Q: What does HSE give for orthorhombic ScSbO4 (Cmmm)?
A: The cell volume (Z = 2) is 141.6 Å³.

Q: What does r²SCAN give for AlB4P5 (Imm2)?
A: The unit cell volume is 264.0 Å³ and the number of formula units Z is 2.

Task: estimate the r²SCAN result for tetragonal Y2O3 (P-4m2).
Answer: volume of the conventional unit cell 78.21 Å³ and number of atoms in the cell 5

Q: What does PET-MAD-S 1.6+D3(BJ) (machine-learned potential) give for RaAl2Br6 (R3)?
A: The cell volume V (hexagonal axes) is 956.4 Å³, the number of atoms in the cell is 27 and the volume per atom is 35.42 Å³.

Q: What does r²SCAN give for tetragonal PdAg3 (I4/mmm)?
A: The volume of the conventional unit cell is 132.7 Å³ and the number of formula units Z is 2.

Q: What does r2SCAN+rVV10 give for triclinic Ca2ZrTiGe2O10 (P-1)?
A: The cell volume is 200.0 Å³, the number of atoms in the cell is 16 and the volume per atom is 12.50 Å³.

Task: estimate the GGA-PBEsol result for orthorhombic Y2ScGaN4 (Pmmm).
Answer: unit cell volume 100.8 Å³ and number of formula units Z 1

Task: estimate the r2SCAN-L result for rhombohedral AuIrS2 (R-3m).
Answer: volume of the conventional unit cell (hexagonal axes) 235.2 Å³ and number of formula units Z 3

Task: estimate the MACE-MPA-0 (machine-learned potential) result for rhombohedral Ge3Si (R3m).
Answer: cell volume (hexagonal axes) 269.8 Å³ and number of formula units Z 3

Q: What does SevenNet-l3i5 (machine-learned potential) give for Ba3Mn2O8 (R-3m)?
A: The unit cell volume (hexagonal axes) is 636.7 Å³ and the number of formula units Z is 3.

Q: What does r²SCAN give for Ti2NiBeP2 (Pmn21)?
A: The volume of the conventional unit cell is 145.0 Å³, the number of atoms in the cell is 12 and the volume per atom is 12.08 Å³.

Task: estimate the GGA-PBE result for tetragonal PbSi4Ge5 (I-4m2).
Answer: conventional cell volume (Z = 2) 477.4 Å³